Calculated properties

We ran r2SCAN+rVV10 on cubic diamond (carbon) and found that its volume of the unit cell (8 atoms) is 45.16 Å³. When Sr4Th8Sn3Bi4Sb5 (P63mc) is calculated with r2SCAN+rVV10, the volume of the unit cell is 1684 Å³ and the number of atoms in the cell is 48. We ran GGA-PBEsol on Cd4Rb3CsO2Se4 (P1) and found that its volume of the unit cell is 380.9 Å³ and its number of formula units Z is 1. When rubidium polyphosphate (R3m) is calculated with r²SCAN, the volume of the unit cell (hexagonal axes, 15 atoms) is 276.9 Å³. We ran LDA on TeSe2 (C2) (remark: doubtful: it relaxed to a cell whose proportions differ from the given one's by over 8%) and found that its volume of the unit cell is 154.4 Å³ and its number of atoms in the cell is 6. When CoEuO3 (Pnma) is calculated with GGA-PBEsol, the volume of the unit cell (20 atoms) is 206.6 Å³. We ran LDA on SnMnMg (P4/nmm) and found that its volume of the unit cell (6 atoms) is 108.8 Å³. We ran PET-OMat-S (machine-learned potential) on D024 Pt3Ti (P6_3/mmc) and found that its volume of the unit cell is 245.6 Å³ and its number of formula units Z is 4.